## Fe2Sr3Ge3O12 (Ia-3d)
r²SCAN+U results
volume of the conventional unit cell (Z = 8): 2019 Å³
volume per atom: 12.62 Å³

## Ga2BP2As (I-4m2)
r2SCAN results
volume of the conventional unit cell (Z = 2): 214.6 Å³
volume per atom: 17.88 Å³

## Be2GeON2 (I-4m2)
r2SCAN results
cell volume V (Z = 2): 101.3 Å³

## Be3SrO4 (P-62c)
revPBE results
unit cell volume: 170.1 Å³
number of atoms in the cell: 16
volume per atom: 10.63 Å³

## TiLaSbO6 (P2/m)
r2SCAN results
cell volume V: 245.3 Å³
number of atoms in the cell: 18

## Pt5Co (P-62m)
HSE03 results
cell volume: 89.47 Å³
number of atoms in the cell: 6

## In2SrAs2 (P63/mmc)
vdW-DF2 results
volume of the unit cell: 319.6 Å³
number of atoms in the cell: 10

## Ir4ReMg2B2As (P4/mbm)
r2SCAN results
conventional cell volume: 263.0 Å³
number of atoms in the cell: 20
volume per atom: 13.15 Å³